Calculated properties

tetragonal Mn2BaSb2O in P4/mmm by AM05 => total spin moment per formula unit 0.00 μB
rhombohedral Sc2HgLi2Te5 in R3m by r²SCAN+rVV10 => total spin moment per formula unit 0.00 μB